Calculated properties

| compound | functional | remark | vibrational entropy S<sub>vib</sub> at 300 K [k_B per atom] | E<sub>ZPE</sub> [meV per atom] |
|---|---|---|---|---|
| amorphous Hf43Ta30Lu27 oxide | r²SCAN+rVV10 | a learned potential made the glass | 2.55 | 66.8 |
| glassy Ta<sub>2</sub>O<sub>5</sub>-SiO<sub>2</sub>-TiO<sub>2</sub> (34.2 mol% Ta<sub>2</sub>O<sub>5</sub> and 30.9 mol% TiO<sub>2</sub>, balance SiO<sub>2</sub>) | r²SCAN+rVV10 | a learned potential made the glass | 2.20 | 80.3 |
| amorphous Bi46W40Te14 oxide | r²SCAN+rVV10 | a learned potential made the glass | 3.07 | 63.4 |
| amorphous Ni66Hf28Si6 | r²SCAN | a learned potential made the glass | 4.07 | 32.1 |
| glassy Fe<sub>51</sub>Ge<sub>49</sub> | r²SCAN | a learned potential made the glass; some cells are partly ordered | 4.09 | 31.4 |
| amorphous Sb53Te26Se21 | r²SCAN+rVV10 | a learned potential made the glass | 5.82 | 18.6 |
| glassy (SiO<sub>2</sub>)<sub>0.722</sub>(Na<sub>2</sub>O)<sub>0.278</sub> | r²SCAN+rVV10 | a learned potential made the glass | 2.18 | 87.6 |
| non-crystalline Ta<sub>69</sub>Ti<sub>21</sub>Zr<sub>10</sub> | r²SCAN | a learned potential made the glass; some cells are partly ordered | 4.68 | 25.3 |
| glassy Al<sub>2</sub>O<sub>3</sub>/La<sub>2</sub>O<sub>3</sub>-doped TiO<sub>2</sub> (12.3 mol% Al<sub>2</sub>O<sub>3</sub> and 10.4 mol% La<sub>2</sub>O<sub>3</sub>) | r²SCAN+rVV10 | a learned potential made the glass | 2.12 | 74.4 |
| glassy Si<sub>0.69</sub>Y<sub>0.31</sub>O<sub>0.74</sub>N<sub>0.74</sub> | r²SCAN+rVV10 | a learned potential made the glass | 1.76 | 94.7 |
| glassy In<sub>0.54</sub>Sn<sub>0.46</sub>O<sub>1.73</sub> | r²SCAN+rVV10 | a learned potential made the glass | 2.55 | 64.3 |
| glassy Na<sub>2</sub>O/Al<sub>2</sub>O<sub>3</sub>-doped SiO<sub>2</sub> (11.1 mol% Na<sub>2</sub>O and 5.8 mol% Al<sub>2</sub>O<sub>3</sub>) | r²SCAN+rVV10 | a learned potential made the glass; the cells have voids | 1.89 | 97.1 |
| glassy Se<sub>55</sub>S<sub>28</sub>Ge<sub>17</sub> | r²SCAN+rVV10 | a learned potential made the glass | 4.62 | 32.3 |
| glassy SiO<sub>2</sub>-Al<sub>2</sub>O<sub>3</sub>-ZrO<sub>2</sub> (25 mol% Al<sub>2</sub>O<sub>3</sub> and 22.5 mol% ZrO<sub>2</sub>, balance SiO<sub>2</sub>) | r²SCAN+rVV10 | a learned potential made the glass | 1.79 | 92.7 |
| glassy Zr<sub>0.61</sub>Hf<sub>0.39</sub>O<sub>0.8</sub>N<sub>0.8</sub> | r²SCAN+rVV10 | a learned potential made the glass | 2.37 | 68.0 |
| amorphous In62Al16Ga15Sn7 oxide | r²SCAN+rVV10 | a learned potential made the glass | 2.44 | 67.2 |
| glassy Si<sub>0.1</sub>C<sub>0.63</sub>N<sub>0.07</sub>H<sub>0.2</sub> (mass density 2.733 g cm⁻³) | r²SCAN+rVV10 | a learned potential made the glass; the glass is under strong stress | 0.645 | 187 |
| amorphous Zn78Ga12W10 oxide | r²SCAN+rVV10 | a learned potential made the glass | 2.77 | 61.9 |
| glassy Ge<sub>50</sub>S<sub>35</sub>Te<sub>15</sub> | r²SCAN+rVV10 | a learned potential made the glass | 4.43 | 31.3 |
| glassy Si<sub>0.42</sub>B<sub>0.58</sub> (mass density 2.279 g cm⁻³) | r²SCAN+rVV10 | a learned potential made the glass | 1.61 | 89.1 |
| glassy Bi<sub>2</sub>O<sub>3</sub>-doped TiO<sub>2</sub> (19.8 mol% Bi<sub>2</sub>O<sub>3</sub>) | r²SCAN+rVV10 | a learned potential made the glass | 2.51 | 66.8 |
| glassy (BaO)<sub>0.287</sub>(Bi<sub>2</sub>O<sub>3</sub>)<sub>0.279</sub>(SiO<sub>2</sub>)<sub>0.433</sub> | r²SCAN+rVV10 | a learned potential made the glass | 2.95 | 68.1 |
| amorphous Co60P20Zr15Si5 | r²SCAN | a learned potential made the glass | 3.39 | 40.9 |
| glassy SiO<sub>2</sub>/Y<sub>2</sub>O<sub>3</sub>-doped HfO<sub>2</sub> (11 mol% SiO<sub>2</sub> and 10.5 mol% Y<sub>2</sub>O<sub>3</sub>) | r²SCAN+rVV10 | a learned potential made the glass | 2.38 | 70.0 |